Crystal, Symmetry, Case, measured, Method, Remark, Result
monoclinic Ga3Sc4Y2N3, C2/c, -, -, r2SCAN, -, DOS(EF) 0.21 per eV per atom
trigonal ordered Cd0.5Zn0.5Se, P3m1, "Cd_i, optimal growth conditions for forming the defect", -, r2SCAN+rVV10 with HSE06 band edges, further charges may be stable, "formation energy (charge +2, Fermi level at VBM) -0.64 eV; formation energy (charge +1, Fermi level at VBM) 0.91 eV; formation energy (charge 0, Fermi level at VBM) 2.46 eV"
monoclinic VLi7As4, C2/c, -, -, r2SCAN+SOC, -, spin splitting of the valence band 0.00 meV; k-linear spin-splitting coefficient of the valence band 0.00 eV Å; conduction-band spin splitting 0.00 meV; spin-splitting parameter α of the conduction band 0.00 eV Å
monoclinic C10H14CrN2NaO8, C2/c, -, -, r2SCAN+rVV10, -, distance between the nearest carbon and hydrogen atoms 1.09 angstrom; distance between the nearest carbon and oxygen atoms 1.23 angstrom; distance between the nearest carbon and nitrogen atoms 1.48 angstrom; distance between the nearest chromium and oxygen atoms 1.95 angstrom; distance between the nearest sodium and oxygen atoms 2.47 angstrom
GaSe(0001) (P-6m2) covered by Yb(111) (Fm-3m), -, -, -, r2SCAN+rVV10 with HSE06 band edges, this method failed a lab check: a barrier's change between two metals on one substrate, n-type barrier height 0.503 eV; p-type barrier height 1.28 eV
orthorhombic GaAuSr2, Amm2, -, -, PBEsol, -, mean density of states in a window of roughly ±0.2 eV centred on EF 0.801 states/eV per atom; Fermi-surface average of vF 3.859 10⁵ m/s; G_VRH 11.87 GPa; polycrystalline Young's modulus (Hill) 31.96 GPa; Hill-averaged Poisson ratio 0.347; polycrystalline longitudinal sound velocity 2.850 km s⁻¹
orthorhombic Ti3SiO, Cmcm, -, -, "a learned potential, at 300 K with vibrations, on a structure that the potential relaxed and DFT didn't", -, volume at 300 K from a machine-learned potential including vibrational effects 13.05 Å³ per atom
SrPt2O4, I41/a, -, -, r2SCAN, -, K0 110 GPa
orthorhombic Al2S3, Cmc21, -, -, r2SCAN+rVV10 shifted to the HSE06 gap, -, long-wavelength refractive index 2.29; high-frequency dielectric constant 5.26; RI at 589 nm 2.37; optical anisotropy Δn in the long-wavelength limit 0.109; Δn at 589 nm 0.123; Abbe no. 23
monoclinic ZrAg2Sr2S5(010) surface, C2/m, 5.8-Å-thick slab, -, HISS, -, surface electron affinity 4.16 eV
monoclinic SnGaF4, C2/m, -, -, r2SCAN, -, electron effective mass for density of states calculations 1.2 m₀; effective density of states in the conduction band at 300 K 3.1e+19 cm⁻³; CB1–CB2 separation 0.94 eV; valence-band hole effective mass 3.8 m₀; hole DOS effective mass 11 m₀; effective density of states at the valence band edge at 300 K 9.5e+20 cm⁻³
cubic AlTa6Si, Pm-3, -, -, r2SCAN, -, Ta 5d PDOS per atom integrated over occupied states 4.1; centre of gravity of the occupied Ta 5d states with respect to the Fermi energy -2.04 eV; Al 3p PDOS per atom integrated over occupied states 2.4; centre of gravity of the occupied Al 3p states with respect to the Fermi energy -2.85 eV; Si 3p PDOS per atom integrated over occupied states 3.0; centre of gravity of the occupied Si 3p states with respect to the Fermi energy -3.62 eV
Al0.733Ru0.267P, F-43m, disordered solid solution, -, r2SCAN, -, mixing energy 156.1 meV per atom; enthalpic interaction parameter 1.597 eV per shared site; net spin magnetization 0.00 μ_B/atom; ρ 3.26 g/cm^3; excess volume relative to Vegard's law 0.7 %
orthorhombic Al5CuTi6, Cmmm, -, -, r2SCAN, -, rigidity modulus 74.5 GPa; Young's modulus E 184 GPa; Poisson's ratio 0.24; ρ 4.22 g/cm^3; bulk modulus −V(∂P/∂V) 117 GPa; universal anisotropy 1.4
olivine-type Mn2SiS4, Pnma, -, Mn2SiS4 (phase not stated): density 3.11 g/cm³ (orthorhombic), r2SCAN, -, ρ 3.21 g/cm^3; E_hull (compound itself excluded from the hull) -5 meV per atom; cohesive energy 4.25 eV per atom
crystalline MoWN2 on amorphous Al2O3 with 4.5 O/nm² between them, -, -, -, r2SCAN with HSE06 band edges, a learned potential made the glass; doubtful, p-type barrier height 3.096 eV
triclinic C16H12NiO12(011) surface, P-1, "terminated by O over H and CH, from the bulk band edges", -, r2SCAN+rVV10, -, E_vac − E_VBM 6.54 eV
Nb3Ag, Cmmm, -, -, r2SCAN, -, unscreened Drude plasma frequency ħω_p 5.69 eV; smallest principal value of unscreened ħω_p 4.20 eV; energy of the lowest plasmon mode 11.69 eV; plasmonic figure of merit −ε′/ε″ at 633 nm 0.36; solar absorptance of an opaque sample 32 %; visible light transmittance of a 10 nm film 18 %
monoclinic RuCoSb6, C2/m, -, -, r2SCAN, -, Fermi-level DOS projected onto Co 3d orbitals (per eV per Co atom) 0.56; Fermi-level DOS projected onto Ru 4d orbitals (per eV per Ru atom) 1.01; Fermi-level DOS projected onto Sb 5s orbitals (per eV per Sb atom) 0.019; Fermi-level DOS projected onto Sb 5p orbitals (per eV per Sb atom) 0.54
orthorhombic CuPd4Ti5, Pmmm, -, -, r2SCAN, -, bulk resistivity times mean free path along the axis where the product is largest 22.6 ×10⁻¹⁶ Ω m²
hexagonal TaLaB4, P6/mmm, -, -, r2SCAN, -, Fermi-level DOS projected onto La 5d orbitals (per eV per La atom) 0.30; Fermi-level DOS projected onto La 4f orbitals (per eV per La atom) 0.094; Fermi-level DOS projected onto Ta 5d orbitals (per eV per Ta atom) 0.25; Fermi-level DOS projected onto B 2p orbitals (per eV per B atom) 0.045
orthorhombic GaAuTa2, Cmm2, -, -, PBEsol, without LO-TO splitting, maximum zone-center phonon frequency (no LO-TO splitting) 191 cm⁻¹
rhombohedral ZnSrAsH, R-3m, -, -, HSE06, -, calculated electronic band gap 1.42 eV
tetragonal ordered Cs0.5Rb0.5AgSe, P4mm, -, -, r2SCAN, -, minimum optical phonon frequency ω_min at the Γ point (imaginary modes negative) 30.47 cm⁻¹